Calculated properties

PBEsol+DMFT run on intermetallic Au₃CoIn₂ in #156 finished: electronic heat capacity coefficient γ = 34.680 mJ/(mol K²)